Compound, Symmetry, Theory, Result
Ti2SbS, R3m, r²SCAN, mean Bader basin volume (Ti) 10.8 Å³; mean Bader basin volume (Sb) 28.7 Å³; mean Bader basin volume (S) 20.7 Å³
InNb3Sn, "P21/m, no. 11", r²SCAN, mean Bader basin volume (Nb) 17.8 Å³; mean Bader basin volume (In) 20.8 Å³; mean Bader basin volume (Sn) 22.6 Å³
GaIrZr, "P-62m, no. 189", r²SCAN, mean Bader basin volume (Zr) 13.2 Å³; mean Bader basin volume (Ir) 23.6 Å³; mean Bader basin volume (Ga) 14.7 Å³
C14H13N5O2S, "P-1, no. 2", r2SCAN+rVV10, mean Bader basin volume (C) 9.4 Å³; mean Bader basin volume (H) 6.4 Å³; mean Bader basin volume (O) 16.8 Å³; mean Bader basin volume (N) 12.3 Å³; mean Bader basin volume (S) 26.4 Å³
Sr3Pa2ZrN6, C2/m, r²SCAN, mean Bader basin volume (Sr) 17.4 Å³; mean Bader basin volume (Pa) 17.3 Å³; mean Bader basin volume (Zr) 12.5 Å³; mean Bader basin volume (N) 15.4 Å³
AuBr7K2, "I4/mmm, no. 139", r2SCAN+rVV10, mean Bader basin volume (K) 27.8 Å³; mean Bader basin volume (Au) 18.9 Å³; mean Bader basin volume (Br) 38.4 Å³
CuGe2In3Y3, "P-62m, no. 189", r²SCAN, mean Bader basin volume (Y) 16.9 Å³; mean Bader basin volume (Cu) 17.7 Å³; mean Bader basin volume (In) 24.4 Å³; mean Bader basin volume (Ge) 28.3 Å³
Ag2Br6CeTl, "R3, no. 146", r2SCAN+U, mean Bader basin volume (Tl) 33.0 Å³; mean Bader basin volume (Ag) 20.8 Å³; mean Bader basin volume (Ce) 21.6 Å³; mean Bader basin volume (Br) 37.7 Å³
LaMgNi2, "P63/mmc, no. 194", r²SCAN, mean Bader basin volume (La) 24.3 Å³; mean Bader basin volume (Mg) 7.4 Å³; mean Bader basin volume (Ni) 23.2 Å³
AuSbSe, "Pc, no. 7", r2SCAN+rVV10, mean Bader basin volume (Au) 24.6 Å³; mean Bader basin volume (Sb) 26.6 Å³; mean Bader basin volume (Se) 26.8 Å³
AgAuP4, Cmmm, r²SCAN, mean Bader basin volume (Ag) 21.2 Å³; mean Bader basin volume (Au) 21.9 Å³; mean Bader basin volume (P) 18.7 Å³
Au5Ga3Sr2, "Ibam, no. 72", r²SCAN, mean Bader basin volume (Sr) 18.7 Å³; mean Bader basin volume (Au) 26.2 Å³; mean Bader basin volume (Ga) 16.1 Å³
AgAu2Pd, "Fm-3m, no. 225", r²SCAN, mean Bader basin volume (Pd) 15.7 Å³; mean Bader basin volume (Ag) 15.0 Å³; mean Bader basin volume (Au) 18.4 Å³
Ti6ZnBi, Pm-3, r²SCAN, mean Bader basin volume (Ti) 14.8 Å³; mean Bader basin volume (Zn) 22.4 Å³; mean Bader basin volume (Bi) 28.9 Å³
Ca3Mn2O7, I4/mmm, r2SCAN+U, mean Bader basin volume (Ca) 11.5 Å³; mean Bader basin volume (Mn) 6.2 Å³; mean Bader basin volume (O) 12.2 Å³
K2O4SnZn, "I-4, no. 82", r²SCAN, mean Bader basin volume (K) 19.1 Å³; mean Bader basin volume (Zn) 11.5 Å³; mean Bader basin volume (Sn) 13.8 Å³; mean Bader basin volume (O) 17.1 Å³
ScZr5Al6, Immm, r²SCAN, mean Bader basin volume (Sc) 12.2 Å³; mean Bader basin volume (Zr) 17.8 Å³; mean Bader basin volume (Al) 21.5 Å³
VCr, Pm-3m, r²SCAN, mean Bader basin volume (V) 11.5 Å³; mean Bader basin volume (Cr) 14.0 Å³
Ce3K4S8Sc, "R-3m, no. 166", r2SCAN+rVV10, mean Bader basin volume (K) 21.1 Å³; mean Bader basin volume (Ce) 20.4 Å³; mean Bader basin volume (Sc) 10.9 Å³; mean Bader basin volume (S) 33.8 Å³
BFN2Sr2, "Pnma, no. 62", r²SCAN, mean Bader basin volume (Sr) 17.5 Å³; mean Bader basin volume (B) 3.7 Å³; mean Bader basin volume (N) 21.9 Å³; mean Bader basin volume (F) 15.8 Å³
KNdTe4, "P4/nbm, no. 125", r2SCAN+rVV10, mean Bader basin volume (K) 22.2 Å³; mean Bader basin volume (Nd) 20.9 Å³; mean Bader basin volume (Te) 41.2 Å³
Ca2Ga4NiPt3, "P-4m2, no. 115", r²SCAN, mean Bader basin volume (Ca) 13.5 Å³; mean Bader basin volume (Ni) 15.8 Å³; mean Bader basin volume (Pt) 26.4 Å³; mean Bader basin volume (Ga) 15.0 Å³
B2O25S6Zn4, "P-3, no. 147", r²SCAN, mean Bader basin volume (Zn) 8.8 Å³; mean Bader basin volume (B) 1.1 Å³; mean Bader basin volume (S) 3.4 Å³; mean Bader basin volume (O) 14.3 Å³
Mn3S12Sb4Sm2, "P-1, no. 2", r²SCAN, mean Bader basin volume (Sm) 17.4 Å³; mean Bader basin volume (Mn) 11.8 Å³; mean Bader basin volume (Sb) 21.8 Å³; mean Bader basin volume (S) 25.6 Å³
K3Na3GeI8, R-3m, r2SCAN+rVV10, mean Bader basin volume (K) 22.5 Å³; mean Bader basin volume (Na) 10.3 Å³; mean Bader basin volume (Ge) 20.1 Å³; mean Bader basin volume (I) 55.6 Å³
Cl5KNa4, "R-3m, no. 166", r²SCAN, mean Bader basin volume (K) 20.4 Å³; mean Bader basin volume (Na) 9.3 Å³; mean Bader basin volume (Cl) 35.8 Å³
HfRh5Si, "P4/mmm, no. 123", r²SCAN, mean Bader basin volume (Hf) 11.8 Å³; mean Bader basin volume (Rh) 16.5 Å³; mean Bader basin volume (Si) 9.2 Å³
Mg2Ni, "Fddd, no. 70", r²SCAN, mean Bader basin volume (Mg) 7.9 Å³; mean Bader basin volume (Ni) 34.5 Å³
Ga3Ir2Sc3, "P-62m, no. 189", r²SCAN, mean Bader basin volume (Sc) 10.5 Å³; mean Bader basin volume (Ir) 24.7 Å³; mean Bader basin volume (Ga) 20.6 Å³
MoO14Pr2Te4, "P-1, no. 2", r²SCAN, mean Bader basin volume (Pr) 16.6 Å³; mean Bader basin volume (Mo) 11.3 Å³; mean Bader basin volume (Te) 19.8 Å³; mean Bader basin volume (O) 15.7 Å³
Mn2O4Sn, "Pbam, no. 55", r2SCAN+U, mean Bader basin volume (Mn) 10.3 Å³; mean Bader basin volume (Sn) 9.8 Å³; mean Bader basin volume (O) 12.6 Å³
LiO6OsY2, "P21/c, no. 14", r²SCAN, mean Bader basin volume (Li) 2.9 Å³; mean Bader basin volume (Y) 12.1 Å³; mean Bader basin volume (Os) 10.5 Å³; mean Bader basin volume (O) 12.7 Å³